Computed values

When CaPbFeNbO₆ [R3, #146] is calculated with r2SCAN+U, an upper bound, the stabilisation energy of the polar phase relative to the non-polar reference is 0.2 meV atom⁻¹ and the polarization switching barrier is 1.3 meV atom⁻¹.